Calculated properties

compound, space group, functional, result
ZrSi2, P6_222, r2SCAN+rVV10, unit cell volume 148.9 Å³; number of formula units Z 3
AuPd6Zr, P4/mmm, GGA-PBEsol, unit cell volume 123.2 Å³; number of atoms in the cell 8
hexagonal InGaO3, P63/mmc, r²SCAN, unit cell volume (10 atoms) 115.0 Å³
LiRbH2Br4, I222, AM05, unit cell volume (16 atoms) 460.8 Å³
MoWC, R3m, PW91, unit cell volume (hexagonal axes) 112.9 Å³; number of atoms in the cell 9
NdCeMg4Si4, I4/mmm, HSE, unit cell volume 419.4 Å³; number of formula units Z 2
Ga5As4P, Imm2, GFN1-xTB (tight binding), unit cell volume 473.7 Å³; number of formula units Z 2; volume per atom 23.69 Å³
Li4In2GaAs, R-3m, GGA-PBEsol, "unit cell volume (hexagonal axes, Z = 3) 413.7 Å³"
TiHfMg2O6, R3, GGA-PBEsol, unit cell volume (hexagonal axes) 323.9 Å³; number of formula units Z 3
RhIrMo2, P4/mmm, GGA-PBEsol, unit cell volume (Z = 1) 57.58 Å³
Zn17La2, R-3m, r²SCAN, unit cell volume (hexagonal axes) 928.0 Å³; number of formula units Z 3
BiRbO3, Pm-3m, PW91, unit cell volume 80.72 Å³; number of atoms in the cell 5
CdCaSrTeO6, Cm, HSE, unit cell volume (Z = 2) 267.6 Å³; volume per atom 13.38 Å³
LaNa2SbTe3S, Pm, PET-OMat-S+D3(BJ) (machine-learned potential), unit cell volume (Z = 1) 238.4 Å³
MgHg2ZnTe4, Cm, r²SCAN, unit cell volume 533.5 Å³; number of formula units Z 2; volume per atom 33.35 Å³
Si2CGe, Cm, rVV10, unit cell volume (Z = 4) 292.4 Å³